CrB-type TaB, uniaxial strain ∥ [001]: +1.5% by r²SCAN => calculated band gap 0.0 eV; vs measured: unstrained TaB (Cmcm): band gap = 0 eV (a metal, no gap)